Computed values

Q: What does r2SCAN+U give for CaFeO2Cl [C2/m] (at 300 K)?
A: The median speed (heat carriers along the worst direction) is 1.7 km/s and the median lifetime (heat carriers along the worst direction) is 7.6 ps.

Task: estimate the r2SCAN+rVV10 result for ZrHfS4 [C2/m] (T = 300 K).
Answer: median speed (heat carriers along the best direction) 3.0 km/s and median lifetime (heat carriers along the best direction) 19 ps

Q: What does r2SCAN+U give for Ba3FeSbO7 [I4mm] (at 600 K)?
A: The median speed (heat carriers along the best direction) is 2.2 km/s and the median lifetime (heat carriers along the best direction) is 4.5 ps.

Q: What does r2SCAN give for PdEuKO3 [C2/m] (T = 300 K)?
A: The median speed (heat carriers along the best direction) is 2.4 km/s and the median lifetime (heat carriers along the best direction) is 7.5 ps.

Q: What does r2SCAN give for hexagonal Al2BaO4 [P6_3] (T = 300 K)?
A: The median speed (heat carriers along the best direction) is 1.8 km/s and the median lifetime (heat carriers along the best direction) is 0.57 ps.

Q: What does r2SCAN+rVV10 give for InTeO3F [P2_1/c] (T = 300 K)?
A: The median speed (heat carriers along the worst direction) is 1.4 km/s and the median lifetime (heat carriers along the worst direction) is 21 ps.

Task: estimate the r2SCAN result for Pt2AgSe3 [P-3m1] (T = 600 K).
Answer: median speed (heat carriers along the best direction) 1.3 km/s and median lifetime (heat carriers along the best direction) 4.2 ps

Task: estimate the r2SCAN result for 2H-NbLiS2 (T = 600 K).
Answer: median speed (heat carriers along the best direction) 2.9 km/s and median lifetime (heat carriers along the best direction) 5.1 ps